Am2TaVO6 (P21/c) / HSE06 / maximum absolute local magnetic moment on Am (atomic-sphere integration) 5.82 μB / maximum absolute local magnetic moment on V (atomic-sphere integration) 2.15 μB
Hg3VS2F6 (C2/m) / HSE06 / maximum absolute local magnetic moment on V (atomic-sphere integration) 0.77 μB
K$_{2}$ScTiAs$_{2}$O (Immm) / HSE06 / maximum absolute local magnetic moment on Ti (atomic-sphere integration) 0.71 μB
Ni$_{3}$InTe$_{2}$ (nickel indium telluride) (I4/mmm) / HSE06 / maximum absolute local magnetic moment on Ni (atomic-sphere integration) 0.65 μB
pyrochlore Ce$_{2}$Ti$_{2}$O$_{7}$ / HSE06 / maximum absolute local magnetic moment on Ce (atomic-sphere integration) 0.92 μB
Na$_{2}$LiUO$_{4}$ (sodium lithium uranium oxide) (I4/mmm) / HSE06 / maximum absolute local magnetic moment on U (atomic-sphere integration) 0.82 μB
silver iron oxide (C2/c) / HSE06 / maximum absolute local magnetic moment on Fe (atomic-sphere integration) 4.04 μB / maximum absolute local magnetic moment on O (atomic-sphere integration) 0.28 μB
Na$_{7}$Co$_{2}$O$_{6}$ (sodium cobalt oxide) (Cc) / HSE06 / maximum absolute local magnetic moment on Co (atomic-sphere integration) 2.77 μB / maximum absolute local magnetic moment on O (atomic-sphere integration) 0.33 μB
Y$_{6}$CoCl$_{10}$ (yttrium cobalt chloride) (P-1) / HSE06 / maximum absolute local magnetic moment on Co (atomic-sphere integration) 1.07 μB / maximum absolute local magnetic moment on Y (atomic-sphere integration) 0.11 μB
Ra$_{2}$GdCu$_{2}$CoO$_{7}$ (Pmmm) / HSE06 / maximum absolute local magnetic moment on Gd (atomic-sphere integration) 6.91 μB / maximum absolute local magnetic moment on Co (atomic-sphere integration) 1.69 μB / maximum absolute local magnetic moment on Cu (atomic-sphere integration) 0.67 μB
Na3FeO3 (P21/c) / HSE06 / maximum absolute local magnetic moment on Fe (atomic-sphere integration) 3.72 μB / maximum absolute local magnetic moment on O (atomic-sphere integration) 0.21 μB
SrMnIrO$_{6}$ (strontium manganese iridium oxide) (P312) / HSE06 / maximum absolute local magnetic moment on Mn (atomic-sphere integration) 2.63 μB / maximum absolute local magnetic moment on Ir (atomic-sphere integration) 1.19 μB / maximum absolute local magnetic moment on O (atomic-sphere integration) 0.19 μB
MnSnGe$_{2}$Br$_{8}$ (P-1) / HSE06 / maximum absolute local magnetic moment on Mn (atomic-sphere integration) 4.54 μB
Na$_{3}$In$_{3}$CrBr$_{8}$ (sodium indium chromium bromide) (C2/m) / HSE06 / maximum absolute local magnetic moment on Cr (atomic-sphere integration) 3.60 μB
Ag5CuF8 (R3m) / HSE06 / maximum absolute local magnetic moment on Cu (atomic-sphere integration) 0.81 μB / maximum absolute local magnetic moment on Ag (atomic-sphere integration) 0.20 μB
Tl$_{2}$VI$_{2}$Br$_{4}$ (Immm) / HSE06 / maximum absolute local magnetic moment on V (atomic-sphere integration) 1.06 μB
Ti2O3 (P-1) / HSE06 / maximum absolute local magnetic moment on Ti (atomic-sphere integration) 0.65 μB
KTl2UI6 (R3) / HSE06 / maximum absolute local magnetic moment on U (atomic-sphere integration) 2.86 μB
MgMnBr$_{6}$ (magnesium manganese bromide) (P-31m) / HSE06 / maximum absolute local magnetic moment on Mn (atomic-sphere integration) 3.56 μB
Na$_{4}$LiV$_{3}$O$_{8}$ (sodium lithium vanadium oxide) (C2/m) / HSE06 / maximum absolute local magnetic moment on V (atomic-sphere integration) 1.49 μB
Cs$_{5}$UO$_{6}$ (cesium uranium oxide) (C2/m) / HSE06 / maximum absolute local magnetic moment on O (atomic-sphere integration) 0.15 μB
NaV(SO4)2 (R-3) / HSE06 / maximum absolute local magnetic moment on V (atomic-sphere integration) 1.58 μB
Y$_{2}$Se (yttrium selenide) (P-3m1) / HSE06 / maximum absolute local magnetic moment on Y (atomic-sphere integration) 0.23 μB
CuCoIrO6 (P31c) / HSE06 / maximum absolute local magnetic moment on Cu (atomic-sphere integration) 0.95 μB / maximum absolute local magnetic moment on Ir (atomic-sphere integration) 0.90 μB / maximum absolute local magnetic moment on O (atomic-sphere integration) 0.41 μB
InNb4Te4Se4 (R3m) / HSE06 / maximum absolute local magnetic moment on Nb (atomic-sphere integration) 0.46 μB
ordered ScI$_{1.5}$Br$_{0.5}$ (C2/m) / HSE06 / maximum absolute local magnetic moment on Sc (atomic-sphere integration) 0.58 μB
AgAu2F8 (P-1) / HSE06 / maximum absolute local magnetic moment on Ag (atomic-sphere integration) 0.62 μB
TlMnBr$_{6}$ (thallium manganese bromide) (C2/m) / HSE06 / maximum absolute local magnetic moment on Mn (atomic-sphere integration) 3.97 μB
CsMoP2O7 (P21/c) / HSE06 / maximum absolute local magnetic moment on Mo (atomic-sphere integration) 1.75 μB
ThCoAs (P-3m1) / HSE06 / maximum absolute local magnetic moment on Co (atomic-sphere integration) 1.42 μB / maximum absolute local magnetic moment on Th (atomic-sphere integration) 0.15 μB
TlMgMnCl$_{6}$ (thallium magnesium manganese chloride) (P-3) / HSE06 / maximum absolute local magnetic moment on Mn (atomic-sphere integration) 4.41 μB
K$_{3}$MgIr$_{2}$O$_{9}$ (potassium magnesium iridium oxide) (P6$_{3}$/mmc) / HSE06 / maximum absolute local magnetic moment on Ir (atomic-sphere integration) 0.86 μB / maximum absolute local magnetic moment on O (atomic-sphere integration) 0.39 μB